Simulation summary

Hf$_5$Ti$_2$B$_2$ (space group P$\bar{6}$m2, #187) was studied in DFT (r2SCAN), where its unit cell volume (Z = 1) equals 154.3 Å³ and its volume per atom equals 17.15 Å³.
Within HSEsol, K$_3$AgS$_2$ (space group P4$_2$/mcm, #132) is found to have a unit cell volume (12 atoms) of 366.5 Å³.